Simulation summary

PET-OMat-S (machine-learned potential) run on RuO2 (space group Pa-3) finished: unit cell volume = 116.1 Å³, number of formula units Z = 4
r²SCAN+U run on double perovskite Ba₂ZnMoO₆ finished: unit cell volume = 533.6 Å³, number of atoms in the cell = 40
r²SCAN+rVV10 run on orthorhombic Mg₂HgS₃ (space group #43) finished: cell volume V = 2249 Å³, number of formula units Z = 16
EAM (force field) run on FeCo2Ni (space group P4mm) finished: unit cell volume (4 atoms) = 44.75 Å³, volume per atom = 11.19 Å³
MACE-MPA-0 (machine-learned potential) run on orthorhombic Al₃Co (space group #44) finished: volume of the conventional unit cell = 110.2 Å³, number of atoms in the cell = 8
LDA run on Ga2AlAs3 (space group Imm2) finished: cell volume V (Z = 2) = 270.5 Å³, volume per atom = 22.54 Å³
BLYP run on tetragonal IrCuAl₂ (space group #99) finished: unit-cell volume = 59.48 Å³, number of formula units Z = 1
r2SCAN run on orthorhombic NpPuS₃ (space group #62) finished: conventional cell volume (20 atoms) = 460.4 Å³
r²SCAN+U+rVV10 run on triclinic Fe₂(SO₄)₂(OH)₂·7H₂O (space group #1) finished: cell volume (37 atoms) = 326.3 Å³
r2SCAN run on orthorhombic YMgZn₁₀ (space group #47) finished: conventional cell volume = 194.9 Å³, number of atoms in the cell = 12, volume per atom = 16.24 Å³
LDA run on tetragonal Bi (space group #141) finished: unit cell volume = 126.8 Å³, number of atoms in the cell = 4
r2SCAN run on monoclinic BaFe₂SbO₆ (space group #11) finished: volume of the unit cell (20 atoms) = 303.8 Å³, volume per atom = 15.19 Å³
r²SCAN+rVV10 run on tetragonal BiOI finished: cell volume = 147.1 Å³, number of formula units Z = 2
HSEsol run on orthorhombic BaSc₂Se₄ (space group #62) finished: volume of the unit cell (Z = 4) = 702.0 Å³, volume per atom = 25.07 Å³
r²SCAN+rVV10 run on monoclinic ZrTiTe₄ (space group #12) finished: volume of the unit cell = 349.8 Å³, number of formula units Z = 2
PET-OMat-S (machine-learned potential) run on orthorhombic TiNbCrN₃ (space group #44) finished: unit cell volume (12 atoms) = 118.6 Å³
HSE06 run on rhombohedral HgO (space group #160) finished: unit cell volume (hexagonal axes, 30 atoms) = 526.2 Å³, volume per atom = 17.54 Å³
r2SCAN run on tetragonal MgTiNi₂Bi₂ (space group #122) finished: unit cell volume (24 atoms) = 455.3 Å³
vdW-DF3-opt2 run on hexagonal BaCuSi (space group #194) finished: conventional cell volume (6 atoms) = 148.0 Å³, volume per atom = 24.66 Å³
r2SCAN run on tetragonal ordered Si₀.₅Ge₀.₅ (space group #95) finished: volume of the unit cell = 170.7 Å³, number of atoms in the cell = 8, volume per atom = 21.33 Å³
r²SCAN+rVV10 run on monoclinic AgInZrTe₄ (space group #8) finished: conventional cell volume = 4990 Å³, number of formula units Z = 22
PET-OMat-S (machine-learned potential) run on AgMnO2 (space group P63/mmc) finished: volume of the unit cell = 104.1 Å³, number of atoms in the cell = 8
GFN1-xTB (tight binding) run on HfSi3C4 (space group P-4m2) finished: cell volume V = 99.97 Å³, number of formula units Z = 1
LDA run on SbGaSeTe2 (space group R3m) finished: unit cell volume (hexagonal axes) = 401.4 Å³, number of atoms in the cell = 15, volume per atom = 26.76 Å³
WC run on orthorhombic Nb₂Pd₂LiAg (space group #38) finished: conventional cell volume (Z = 2) = 189.1 Å³
r²SCAN+rVV10 run on Ca4Sc7HfZr4AsS23 (space group P1) finished: unit-cell volume (Z = 1) = 931.2 Å³
PBEsol run on triclinic ScMg₂Cu₂ (space group #2) finished: cell volume (Z = 1) = 90.37 Å³, volume per atom = 18.07 Å³
r²SCAN+rVV10 run on monoclinic Y₄GaTe₂S (space group #10) finished: unit cell volume = 209.7 Å³, number of formula units Z = 1
PBE+D3(BJ) run on trigonal HfSSe (space group #164) finished: unit-cell volume = 137.2 Å³, number of formula units Z = 2
r2SCAN run on tetragonal Ti₂WIn (space group #123) finished: conventional cell volume = 69.79 Å³, number of atoms in the cell = 4
MACE-MPA-0 (machine-learned potential) run on hexagonal Sr₃As₂P (space group #189) finished: volume of the unit cell = 360.1 Å³, number of formula units Z = 2
PET-OMat-S (machine-learned potential) run on ferroelectric LiTaO₃ finished: unit cell volume (hexagonal axes, 30 atoms) = 324.6 Å³, volume per atom = 10.82 Å³